W2NiRu in Pmmn; DFT-r2SCAN; formation energy from the elements 0.04 eV atom⁻¹
YNi6Zn6 in Immm; DFT-r2SCAN; real dielectric function ε_1(633 nm) -10; imaginary part of the dielectric function at 633 nm 19
NiAsS in P213; DFT-HSE06; computed energy gap 0.00 eV
GdTcRhSi2 in I-4m2; DFT-r2SCAN; ε_2^inter(0.5 eV) 36; ε_2^inter(0.75 eV) 24; ε_2^inter(1 eV) 21; ε_2^inter(1.25 eV) 13; ε_2^inter(1.5 eV) 15; ε_2^inter(2 eV) 21
C40-type VSi2(11−21)/Au(001) interface; r2SCAN+rVV10; ideal work of separation (W_sep) 2.63 J/m²; effective work of adhesion min(W_sep, 2γ_metal) 2.63 J/m²; wetting angle θ 28 deg; equilibrium interface separation d_eq 1.87 angstrom
Mg3ZnO4 in C2/m, -1.6% isotropic strain within the (010) plane; DFT-r2SCAN; computed E_g (direct) 4.673 eV
LaCoGe in P4/nmm; revTPSS; ρ 7.48 g cm⁻³; N(E_F) 0.49 per eV per atom
Li2TaNbO6 in R3, mobile electrons; r2SCAN with spin–orbit coupling; Seebeck coefficient α for a doping density of 1e+18/cm³ at room temperature -715 μV K⁻¹; Seebeck coefficient α for a doping density of 1e+19/cm³ at room temperature -517 μV K⁻¹; Seebeck coefficient α for a doping density of 1e+20/cm³ at room temperature -323 μV K⁻¹; Seebeck coefficient α for a doping density of 1e+21/cm³ at room temperature -149 μV K⁻¹
AgGeO(AsO4) in C2/c, temperature: 600 K; DFT-r2SCAN; a-axis phonon thermal conductivity κ_ph 2.0 W m⁻¹ K⁻¹; lattice thermal conductivity along the b axis 1.8 W m⁻¹ K⁻¹; κ_ph ∥ c 2.1 W m⁻¹ K⁻¹
YPt5As in P4/mmm; MACE-MPA-0 (machine-learned potential); softest optical mode frequency at q = 0 (negative if unstable) 72.27 cm⁻¹
skutterudite iridium triphosphide in Im-3, Se at the P position; r2SCAN with HSE06 band edges; (+/0) charge transition level above the VBM 0.09 eV; (+/0) charge transition level below the CBM 0.63 eV; (0/-) charge transition level above the VBM 0.19 eV; (0/-) charge transition level below the CBM 0.53 eV
BeZnSi2P4 in I-4; the RPA on formation and cohesion (on r2SCAN's orbitals); RPA energy of formation ΔE_f -0.44 eV atom⁻¹; RPA cohesive energy 3.76 eV atom⁻¹